First-principles data

Calculations on rhombohedral Al<sub>4</sub>Ga<sub>2</sub>Li<sub>5</sub>H<sub>4</sub> (space group R-3m, No. 166) with a learned potential, which relaxed it where DFT didn't yield a MLIP equilibrium volume V<sub>0</sub> of 12.04 A^3/atom, an E<sub>form</sub> (relaxed and evaluated with an ML potential) of -0.257 eV/atom and an energy above the hull after geometry optimization with a machine-learning force field alone of 47 meV atom⁻¹.
With the learned potential PET-MAD, at its own relaxed structure and not DFT's, we obtain for tetragonal Ru<sub>4</sub>CaCsAs<sub>4</sub> (space group P4/mmm, No. 123) a MLIP equilibrium volume V<sub>0</sub> of 21.33 A^3/atom, an E<sub>form</sub> (relaxed and evaluated with an ML potential) of -0.632 eV/atom and an energy above the hull after geometry optimization with a machine-learning force field alone of -16 meV atom⁻¹.
With a learned potential, which relaxed it where DFT didn't, we obtain for monoclinic Pb<sub>2</sub>LiO<sub>2</sub>Br (space group Cm, No. 8) a MLIP equilibrium volume V<sub>0</sub> of 21.12 A^3/atom, an E<sub>form</sub> (relaxed and evaluated with an ML potential) of -1.349 eV/atom and an energy above the hull after geometry optimization with a machine-learning force field alone of 20 meV atom⁻¹.
With a learned potential, which relaxed it where DFT didn't, we obtain for K2PtAs2 (space group Cmmm) a MLIP equilibrium volume V<sub>0</sub> of 27.19 A^3/atom, an E<sub>form</sub> (relaxed and evaluated with an ML potential) of -0.421 eV/atom and an energy above the hull after geometry optimization with a machine-learning force field alone of 101 meV atom⁻¹.